Q: What does HSE06 give for NbW3CN3 (space group Amm2)?
A: The unit cell volume (16 atoms) is 163.9 Å³.

Q: What does r2SCAN give for Ni2CuAl (space group Fm-3m)?
A: The unit cell volume (Z = 4) is 180.2 Å³.

Q: What does r2SCAN give for YAu4Zn6 (space group P-6m2)?
A: The unit cell volume is 192.4 Å³ and the number of formula units Z is 1.

Task: estimate the r2SCAN result for WPd4Pt4 (space group I4/mmm).
Answer: unit cell volume (Z = 2) 271.6 Å³ and volume per atom 15.09 Å³

Task: estimate the r2SCAN result for Cu4ZnSn (space group F-43m).
Answer: unit cell volume 330.2 Å³ and number of formula units Z 4

Q: What does PET-OMat-S (machine-learned potential) give for MnAs (space group Pnma)?
A: The unit cell volume (Z = 4) is 113.2 Å³ and the volume per atom is 14.15 Å³.

Q: What does r2SCAN give for ScSeS (space group P-1)?
A: The unit cell volume (Z = 2) is 128.3 Å³.

Q: What does r²SCAN+SOC give for IrPd2Al4 (space group Cmmm)?
A: The unit cell volume (14 atoms) is 212.9 Å³ and the volume per atom is 15.21 Å³.

Task: estimate the SevenNet-0 (machine-learned potential) result for CO2 (space group C2/c).
Answer: unit cell volume 190.3 Å³ and number of atoms in the cell 24

Task: estimate the PBE result for wurtzite InAs (space group P63mc).
Answer: unit cell volume 117.6 Å³ and number of atoms in the cell 4

Task: estimate the MACE-MPA-0 (machine-learned potential) result for HfZrN2 (space group P3m1).
Answer: unit cell volume 143.4 Å³ and number of formula units Z 3

Task: estimate the PET-OMat-S (machine-learned potential) result for AgAuSn2 (space group P-3m1).
Answer: unit cell volume (Z = 1) 96.50 Å³

Task: estimate the vdW-DF2 result for Mn4SnC2As (space group P-6m2) (remark: not the ground state).
Answer: unit cell volume 106.2 Å³, number of atoms in the cell 8 and volume per atom 13.28 Å³

Q: What does r2SCAN give for MgCN2 (space group R-3m)?
A: The unit cell volume (hexagonal axes) is 130.3 Å³ and the number of atoms in the cell is 12.

Q: What does AM05 give for BaMgIn3 (space group I-4m2)?
A: The unit cell volume (Z = 2) is 287.4 Å³.

Q: What does MACE-MPA-0 (machine-learned potential) give for CuInW2O8 (space group P2)?
A: The unit cell volume (12 atoms) is 148.0 Å³.

Q: What does r2SCAN give for CsY2TlS4 (space group P-6m2)?
A: The unit cell volume (Z = 1) is 221.0 Å³.

Task: estimate the r²SCAN+rVV10 result for NbVTe4 (space group P2/m).
Answer: unit cell volume 328.0 Å³, number of formula units Z 2 and volume per atom 27.33 Å³

Q: What does SevenNet-l3i5 (machine-learned potential) give for Mg6TeSO12 (space group R-3)?
A: The unit cell volume (hexagonal axes) is 643.9 Å³ and the number of atoms in the cell is 60.

Q: What does PBE give for IrTe2 (space group P-3m1)?
A: The unit cell volume is 76.11 Å³, the number of formula units Z is 1 and the volume per atom is 25.37 Å³.

Q: What does PBEsol give for Cs2CuAuCl6 (space group I4/mmm)?
A: The unit cell volume is 541.5 Å³ and the number of atoms in the cell is 20.

Q: What does r2SCAN give for NaLiEr2Te4 (space group R-3m)?
A: The unit cell volume (hexagonal axes, 24 atoms) is 714.7 Å³.

Q: What does PBE give for BaPr2FeS5 (space group I4/mcm)?
A: The unit cell volume (Z = 4) is 850.0 Å³.

Q: What does PBEsol give for Ca2TeCl2 (space group P-3m1)?
A: The unit cell volume is 135.6 Å³, the number of atoms in the cell is 5 and the volume per atom is 27.11 Å³.

Task: estimate the PBEsol result for LaAgMgIn4 (space group P4/mmm).
Answer: unit cell volume (7 atoms) 172.1 Å³

Task: estimate the PET-OMat-S (machine-learned potential) result for tetragonal BaNi2As2.
Answer: unit cell volume (Z = 2) 203.2 Å³

Task: estimate the PBEsol result for L12 PtPd3.
Answer: unit cell volume 58.58 Å³ and number of atoms in the cell 4

Q: What does PBEsol give for Y4P4Te3Se (space group Cm)?
A: The unit cell volume is 539.3 Å³ and the number of formula units Z is 2.

Task: estimate the r2SCAN result for Cu2CdGeTe2S2 (space group Pmn21).
Answer: unit cell volume (16 atoms) 382.1 Å³ and volume per atom 23.88 Å³

Task: estimate the r²SCAN+rVV10 result for NaLiZn2P2 (space group Pmc21).
Answer: unit cell volume (12 atoms) 190.9 Å³

Q: What does PBE give for TaW (space group Pm-3m)?
A: The unit cell volume is 34.08 Å³ and the number of formula units Z is 1.

Q: What does r²SCAN+rVV10 give for PdNb2Te4Se2 (space group Cm)?
A: The unit cell volume is 460.2 Å³ and the number of atoms in the cell is 18.